First-principles data

DFT-r2SCAN run on monoclinic CaNa4Si2Se6 [#5] finished: stiffness coefficient c11 = 60.8 GPa, stiffness coefficient c12 = 14.3 GPa, stiffness coefficient c13 = 16.9 GPa, stiffness coefficient c22 = 53.9 GPa, stiffness coefficient c23 = 12.5 GPa, stiffness coefficient c33 = 49.5 GPa
r2SCAN shifted to the HSE06 gap run on triclinic lanthanum oxide (LaO2) [#2] finished: n(0) = 1.95, ε_inf = 3.80, RI at 589 nm = 2.04, long-wavelength birefringence = 0.097, birefringence Δn at 589 nm = 0.116, direct-transition absorption onset at α = 1 × 10⁴ cm⁻¹ = 2.49 eV
DFT-r2SCAN run on monoclinic BaW2O12P2 [#14] finished: ratio of bulk modulus to shear modulus = 1.61, longitudinal sound velocity = 4.75 km s⁻¹, speed of sound (transverse waves) = 2.77 km s⁻¹, Debye sound velocity vD = 3.07 km s⁻¹, characteristic Debye temperature Θ = 383 K, minimum lattice contribution to the thermal conductivity = 1.0 W m⁻¹ K⁻¹
r2SCAN with spin–orbit coupling run on monoclinic V2CaO2F8 [#12] finished: hole-band spin splitting = 0.00 meV, linear-in-k valence-band spin-splitting parameter = 0.00 eV Å, conduction-band spin splitting = 0.00 meV, spin-splitting coefficient αCB = 0.00 eV Å
r2SCAN+rVV10 with HSE06 band edges run on orthorhombic MoO3(100)/orthorhombic BaZnOS(010) stack finished: band offset VBM(MoO3) − VBM(BaZnOS) = -2.71 eV, band offset CBM(MoO3) − CBM(BaZnOS) = -2.89 eV
DFT-r2SCAN run on Sr2AcNpN4 [P2/m] finished: mh* along b = 1.5 m_e
HSE12s run on tetragonal intermetallic RuRh2Ga3 [#123], neutral antisite Ru on the Rh sublattice, 24-atom simulation cell finished: electronic density of states near the Fermi level (within about 0.4 eV) = 0.210 states/eV per atom
DFT-r2SCAN run on orthorhombic intermetallic Y3Ru2Sn7 [#65] finished: ε″ (interband, 0.5 eV) = 61, ε″ (interband, 0.75 eV) = 44, ε″ (interband, 1 eV) = 30, ε″ (interband, 1.25 eV) = 19, ε″ (interband, 1.5 eV) = 22, ε″ (interband, 2 eV) = 18
DFT-r2SCAN run on TiMnIrRu [P4/nmm] finished: magnetic moment per atom = 1.05 μB/atom
DFT-r2SCAN run on cubic lithium palladium telluride (Li15PdTe8) [#216] finished: shear modulus = 13 GPa, E = 34 GPa
r2SCAN+rVV10 run on orthorhombic lanthanum tin phosphide (La2SnP) [#63] finished: number of 5d electrons per lanthanum atom in filled states = 2.1, number of 4f electrons per lanthanum atom in filled states = 0.1, La 4f-band center vs. EF (occupied states) = -1.84 eV, number of 5s electrons per tin atom in filled states = 1.3, Sn 5s-band center vs. EF (occupied states) = -7.32 eV, number of 5p electrons per tin atom in filled states = 2.7
HSE06 with spin–orbit coupling run on trigonal Mo3Te2S4 [#156], electrons in the conduction band finished: thermopower S with 1e+18 carriers/cm³ at 900 K = -10 uV/K, thermopower S with 1e+19 carriers/cm³ at 900 K = -10 uV/K, thermopower S with 1e+20 carriers/cm³ at 900 K = -13 uV/K, thermopower S with 1e+21 carriers/cm³ at 900 K = -38 uV/K